InNi in Cmmm, at 9 GPa by PBEsol+DMFT => electronic specific heat coefficient C_el/T 2.108 mJ/(mol K²)
wakefieldite (yttrium orthovanadate) (YVO4) by r2SCAN meta-GGA => lowest zone-centre optic mode frequency (negative when imaginary) 92.90 1/cm, average linear thermal expansion coefficient at room temperature 3.813 10⁻⁶/K, mode-averaged Grüneisen parameter at room temperature 0.691, C_p(300 K) 110.76 J/(mol K), entropy at 298.15 K 113.04 J/(mol K); vs experiment: linear thermal expansion coefficient 7.3 10⁻⁶/K, heat capacity 104 J/(mol K) (single crystal, 300 K)
NiPt2Ti in P4/mmm by PBEsol+DMFT => electronic specific heat coefficient C_el/T 1.788 mJ/(mol K²)
BaSbO(BO3) in Pnma by r2SCAN meta-GGA => heat capacity at 50 K and constant volume 35.0 J/(mol K), heat capacity at 100 K and constant volume 69.3 J/(mol K), heat capacity at 200 K and constant volume 105.0 J/(mol K), heat capacity at 298 K and constant volume 125.3 J/(mol K), heat capacity at 600 K and constant volume 154.7 J/(mol K), heat capacity at 1000 K and constant volume 165.9 J/(mol K)
Mg2ZnGa3 in Fmmm by r2SCAN meta-GGA => hull distance 57 meV atom⁻¹, energy of cohesion 2.33 eV atom⁻¹, density of states at the Fermi level 0.29 per eV per atom, unrenormalized Sommerfeld coefficient γ_0 4.08 mJ/(mol K²), calculated density 4.99 g/cm^3
FeGa2MnRh4 in P4/mmm by r2SCAN meta-GGA => hull distance 0.0 meV atom⁻¹, energy of cohesion 5.06 eV atom⁻¹, density of states at the Fermi level 0.12 per eV per atom, unrenormalized Sommerfeld coefficient γ_0 2.32 mJ/(mol K²), calculated density 10.16 g/cm^3
K3LiIrO4 in C2/c by r2SCAN meta-GGA => S_vib at 50 K 27.0 J/(mol K), S_vib at 100 K 81.0 J/(mol K), S_vib at 200 K 172.8 J/(mol K), S_vib at 298 K 241.2 J/(mol K), S_vib at 600 K 381.6 J/(mol K), S_vib at 1000 K 492.3 J/(mol K)
Ta2AlC MAX phase in P63/mmc by r2SCAN meta-GGA => electron-phonon coupling parameter λ_ep 0.31, share of the total EPC constant due to the three lowest-frequency phonon branches 23 %, T_c 0.00 K, T_c (anisotropic) 0.00 K, phonon-enhanced Sommerfeld coefficient 3.8 mJ/(K² mol of formula units), D(E_F) including both spins 0.31 per eV per atom; vs experiment: Sommerfeld coefficient 7.08 mJ/(mol K²) (211 MAX phase, low-temperature heat capacity)
CHf3Si in Cmcm, element: C by r²SCAN, harmonic => upper-to-lower edge frequency ratio of the lowest phonon band gap (r2SCAN, 1 if no gap) 1.45, zero-point vibrational energy (ZPVE) from the r2SCAN meta-GGA 46.3 meV atom⁻¹, lattice vibrational entropy (r2SCAN, T = 298 K) 139.0 J/(mol K), average vibrational frequency of C (r2SCAN) 549 1/cm, average force constant of the C atoms from the r2SCAN meta-GGA 217 N/m, square root of the one-axis MSD of carbon atoms at 0 K calculated with the r²SCAN functional 0.052 Å
BiLa5Te4 in I4/mmm by r²SCAN+rVV10 => hull distance 3 meV atom⁻¹, energy of cohesion 5.11 eV atom⁻¹, density of states at the Fermi level 0.61 per eV per atom, unrenormalized Sommerfeld coefficient γ_0 14.5 mJ/(mol K²), calculated density 6.86 g/cm^3, formation energy per atom including spin-orbit coupling -1.733 eV atom⁻¹
Ba2O6ScTc in C2/m by r2SCAN meta-GGA => hull distance 20 meV atom⁻¹, energy of cohesion 6.00 eV atom⁻¹, density of states at the Fermi level 0.17 per eV per atom, unrenormalized Sommerfeld coefficient γ_0 4.1 mJ/(mol K²), calculated density 5.96 g/cm^3
Co2Ga9Sc3 in Immm by r2SCAN meta-GGA => hull distance 32 meV atom⁻¹, energy of cohesion 3.85 eV atom⁻¹, density of states at the Fermi level 0.19 per eV per atom, unrenormalized Sommerfeld coefficient γ_0 6.4 mJ/(mol K²), calculated density 6.63 g/cm^3